First-principles data

## Cu2O [Pn-3m, No. 224], complex formed by a H interstitial and Na at the Cu position
HSE06 hybrid DFT results
remark: Na_Cu–H_i(-1) is lower with its parts further apart; the host may rearrange around H_i(-1)
binding energy E_b for Fermi level at the conduction band minimum (positive = bound): 0.15 eV

## ScGa3N4 [Cm], Ga on Sc's site
DD-RSH-CAM results
zero-phonon line for electron capture in charge state +1: 3.45 eV
relaxation energy for electron capture in charge state +1: 0.74 eV
mean phonon energy ħω for electron capture at q = +1: 63 meV
Huang–Rhys factor (lower bound) for electron capture in the +1 charge state: 11.7
classical CC-diagram barrier to nonradiative electron trapping by a defect of charge +1: 2.50 eV
vertical emission energy for radiative electron capture by the +1 state: 2.71 eV

## YSc3B4O12 [P-1, No. 2]
r2SCAN meta-GGA results
single-crystal elastic constant C45: -2.9 GPa
single-crystal elastic constant C46: -5.2 GPa
single-crystal elastic constant C56: -7.1 GPa

## Ti2SSeTe2 [P3m1, No. 156]
DFT-LDA results
enthalpy of formation: -1.03 eV per atom

## Al3Co2La [Cmcm, No. 63]
r²SCAN + spin-orbit coupling results
m_L(Co) with spins along the a direction: 0.064 Bohr magnetons
orbital magnetic moment of cobalt with spins along the b axis: 0.067 Bohr magnetons

## Nb31VGe15B [Cm]
r2SCAN meta-GGA results
magnetic moment: 0.00 Bohr magnetons per atom

## KRbGeF6 [P3m1, No. 156]
r²SCAN+D3(BJ) results
isotropic aggregate V_S: 2.162 km s⁻¹
Debye temperature derived from elastic moduli: 294.0 K

## Ge2Sb2S7 [Fdd2], (111) surface
r2SCAN meta-GGA results
surface formation energy: 0.14 J/m2

## RhSbS4 [C2/m, No. 12]
r²SCAN + spin-orbit coupling results
remark: The undoped crystal's own electrons and holes change the coefficient by 10 μV/K or more up to 10¹⁸ per cm³ at 900 K, and the second set's often at heavier doping and lower temperature too. Those values hang on the gap, and on giving electrons and holes the same relaxation time. r2SCAN usually makes a gap too narrow. HSE06 gives these bands a gap of 1.69 eV
σ/τ (undoped, best-conducting axis, 600 K): 9e-05 ×10¹⁸ per Ω m s
σ/τ (undoped, best-conducting axis, 900 K): 0.011 ×10¹⁸ per Ω m s
undoped conductivity-to-relaxation-time ratio in the second most conductive principal direction at 600 K: 4.8e-05 ×10¹⁸ per Ω m s
undoped conductivity-to-relaxation-time ratio in the second most conductive principal direction at 900 K: 0.0054 ×10¹⁸ per Ω m s
smallest principal value of intrinsic σ/τ at 600 K: 3.6e-05 ×10¹⁸ per Ω m s
smallest principal value of intrinsic σ/τ at 900 K: 0.0033 ×10¹⁸ per Ω m s

## MnZrSi [P-62m, No. 189]
r2SCAN meta-GGA results
ε_1 at 633 nm: 3.2
ε″(633 nm): 24

## Ta2O2(Se2O5)(SeO3)2 [Pc], (110) surface
r²SCAN+rVV10 results
remark: may be polar
surface formation energy: 0.69 J/m2

## (VxIn1−x)2O3 (x = 0.375) [C2/c, No. 15], random substitutional alloy
r²SCAN+U results
alloy mixing energy E_mix: 43.9 meV/atom
regular-solution coefficient of the mixing energy: 0.469 eV per shared site
mass density: 6.47 g/cc
departure of the cell volume from Vegard's law (positive if larger): 0.5 %

## tetragonal TaO2 (100) with a trigonal PtSe2 (0001) overlayer
r²SCAN+rVV10 results
work of separation W_sep: 0.20 J/m2
closest atomic contact across the interface: 2.92 angstrom
work function difference (film minus the substrate): 0.62 eV

## Ta3Ti4 [P21/m, No. 11]
r2SCAN meta-GGA results
largest sphere-integrated spin magnetic moment: 0.67 Bohr magnetons

## AgCaF4 [I4/mcm, No. 140]
r2SCAN meta-GGA results
m_e* (DOS): 36 m_e
effective conduction band density of states (300 K): 5.5e+21 per cm³
separation between the lowest conduction band and the next one of the same spin: 0.00 eV
hole DOS effective mass: 34 m_e
hole effective density of states (Nv) at 300 K: 5e+21 per cm³
splitting between the top valence band and the next same-spin band: 0.00 eV

## Nb3TaMo4 [P4/mmm]
HSE06 hybrid DFT results
density of states within about 0.2 eV of the Fermi energy: 0.557 states/eV per atom
G_Hill: 67.30 GPa
VRH-averaged elastic modulus E: 184.5 GPa
C11: 408.0 GPa
C12: 158.7 GPa
C13: 148.6 GPa